According to PBEsol+DMFT, Ta4Ni in Fmmm has an electronic specific heat coefficient of 12.765 mJ/(mol K²).
According to PBEsol+DMFT, ScRu2Ga in Fm-3m has an electronic specific heat coefficient of 13.688 mJ/(mol K²).